First-principles data

UScPt6 (P4/mmm) was studied in DFT-r2SCAN, where its energy above hull equals 0.0 meV/atom, its cohesive energy equals 6.45 eV/atom, its states at Fermi level equals 0.43 per eV per atom, its unenhanced Sommerfeld coefficient equals 8.00 mJ/(mol K²), its density equals 17.97 g/cm³ and its formation energy with spin-orbit coupling equals -0.985 eV/atom.

Within PBEsol+DMFT, the (110) Ni$_{4}$Zn surface (I4/m) (11.7 Å thick layer) is found to have an electronic heat capacity coefficient γ of 64.05 mJ/(mol K²).

Within DFT-r2SCAN, Ba$_{2}$IrTaO$_{6}$ (Fm-3m) is found to have an isochoric heat capacity (50 K) of 39 J/(mol K), an isochoric heat capacity (100 K) of 98 J/(mol K), an isochoric heat capacity (200 K) of 167 J/(mol K), an isochoric heat capacity (298 K) of 200 J/(mol K), an isochoric heat capacity (600 K) of 234 J/(mol K) and an isochoric heat capacity (1000 K) of 243 J/(mol K).

LaPtNiIn$_{2}$ (P4/nmm) was studied in PBEsol+DMFT, where its electronic heat capacity coefficient γ equals 10.550 mJ/(mol K²).

ScNiRu$_{2}$C (P4/mmm) was studied in DFT-r2SCAN, where its energy above hull equals 0.0 meV/atom, its cohesive energy equals 6.10 eV/atom, its states at Fermi level equals 0.25 per eV per atom, its unenhanced Sommerfeld coefficient equals 3.00 mJ/(mol K²) and its density equals 8.34 g/cm³.

Ba8Rh3Pt (R-3m) was studied in r2SCAN+rVV10, where its energy above hull equals 24 meV/atom, its cohesive energy equals 3.74 eV/atom, its states at Fermi level equals 0.70 per eV per atom, its unenhanced Sommerfeld coefficient equals 19.7 mJ/(mol K²), its density equals 5.35 g/cm³ and its formation energy with spin-orbit coupling equals -0.270 eV/atom.

Within DFT-r2SCAN, BiCdS$_{2}$Cl (Pnma) is found to have a vibrational entropy (50 K) of 32.5 J/(mol K), a vibrational entropy (100 K) of 77.5 J/(mol K), a vibrational entropy (200 K) of 146.0 J/(mol K), a vibrational entropy (298 K) of 192.0 J/(mol K), a vibrational entropy (600 K) of 276.5 J/(mol K) and a vibrational entropy (1000 K) of 339.5 J/(mol K).

Within r2SCAN+U, PaU2O6 (Immm) is found to have an energy above hull of 2 meV/atom, a states at Fermi level of 0.26 per eV per atom, an unenhanced Sommerfeld coefficient of 5.40 mJ/(mol K²), a density of 10.8 g/cm³ and a states at Fermi level with spin-orbit coupling of 0.45 per eV per atom.